Calculated properties

formula, space group, system, method, calculated direct band gap [eV]
Al2WO6, P-31m, "biaxial ε∥ = -3.6%, (0001) plane", HSE06, 4.503
CuAl2PS2, I-4m2, -, HSE12, 2.666
MgGa2GeN4, Pmm2, -, HSE12, 2.750
ordered Ga0.25Al0.75P0.25As0.75, Cm, "biaxial ε∥ = -1%, (010) plane", r2SCAN0, 3.337